SevenNet-0 (machine-learned potential) run on WS3 (Pm-3m) finished: unit-cell volume = 101.2 Å³, number of atoms in the cell = 4, volume per atom = 25.30 Å³
HSE run on Rb2Hf2O5 (C2/m, no. 12) finished: unit-cell volume = 347.0 Å³, number of formula units Z = 2